{"formula": "InWO4", "sg": "Cmmm", "xc": "r²SCAN+U", "B0 [GPa]": 214}
{"formula": "BaRuZn2Ga", "sg": "P4/mmm", "xc": "r2SCAN", "B0 [GPa]": 74}